At the HSE06 with spin–orbit coupling level, tetragonal Sr5Si3 [I4/mcm, no. 140] shows an intrinsic Seebeck coefficient along the a axis at room temperature of 56 μV K⁻¹, an intrinsic Seebeck coefficient along the a axis at 600 K of 35 μV K⁻¹, an intrinsic Seebeck coefficient along the a axis at 900 K of 7 μV K⁻¹, a thermopower S (undoped, c direction, 300 K) of -29 μV K⁻¹, a thermopower S (undoped, c direction, 600 K) of -42 μV K⁻¹ and a thermopower S (undoped, c direction, 900 K) of -35 μV K⁻¹.

At the r2SCAN with spin–orbit coupling level, monoclinic La3RuI3 [P2_1/m, no. 11] (remark: The undoped crystal's own electrons and holes change the coefficient by 10 μV/K or more up to 10²⁰ per cm³ at 300 K, up to 10²⁰ at 600 K and up to 10²¹ at 900 K, and the second set's often at heavier doping and lower temperature too. Those values hang on the overlap, and on giving electrons and holes the same relaxation time. r2SCAN can close a real gap. HSE06 gives these bands a gap of 0.14 eV) shows a Seebeck coefficient at zero doping and T = 300 K of 7 μV K⁻¹, a Seebeck coefficient at zero doping and T = 600 K of 19 μV K⁻¹ and a Seebeck coefficient at zero doping and T = 900 K of 27 μV K⁻¹.

According to HSE06 with spin–orbit coupling, HfPtGe [Pnma] has a thermopower S (undoped, c direction, 300 K) of -11 μV K⁻¹, a thermopower S (undoped, c direction, 600 K) of -21 μV K⁻¹ and a thermopower S (undoped, c direction, 900 K) of -36 μV K⁻¹.

According to r2SCAN with spin–orbit coupling, tetragonal Zn2GeTe4 [I-42m, no. 121] (remark: The undoped crystal's own electrons and holes change the coefficient by 10 μV/K or more up to 10¹⁸ per cm³ at 600 K and up to 10¹⁹ at 900 K, and the second set's often at heavier doping and lower temperature too. Those values hang on the gap, and on giving electrons and holes the same relaxation time. r2SCAN usually makes a gap too narrow. HSE06 gives these bands a gap of 0.88 eV) has a Seebeck coefficient at zero doping and T = 300 K of -18 μV K⁻¹, a Seebeck coefficient at zero doping and T = 600 K of 15 μV K⁻¹ and a Seebeck coefficient at zero doping and T = 900 K of 20 μV K⁻¹.